Simulation summary

* TaSn₂Pb₄AsO₁₃ (space group No. 7): r²SCAN unit cell volume (Z = 2) 575.8 Å³
* PtHfS₄ (space group No. 10): MACE-MPA-0+D3(BJ) (machine-learned potential) unit cell volume (Z = 1) 119.6 Å³
* Cr₂Mo₆Ti₃Zr (space group No. 160): MACE-MPA-0 (machine-learned potential) unit cell volume (hexagonal axes) 588.5 Å³, number of atoms in the cell 36, volume per atom 16.35 Å³
* zinc-blende GaP (space group F-43m): r²SCAN volume of the unit cell (8 atoms) 164.5 Å³, volume per atom 20.56 Å³
* HAuO₂ (space group No. 31): PET-MAD-S 1.6 (machine-learned potential) (remark: doubtful: the cell's symmetry or starting geometry may have kept it from a lower structure) volume of the conventional unit cell (Z = 2) 80.53 Å³
* CdLiCsSe₂ (space group No. 119): r²SCAN conventional cell volume (10 atoms) 288.3 Å³
* Ta₂Se (space group No. 129): HSE06+D3(BJ) conventional cell volume 103.5 Å³, number of atoms in the cell 6
* AgLiTe (space group No. 129): r2SCAN+rVV10 volume of the conventional unit cell 139.6 Å³, number of atoms in the cell 6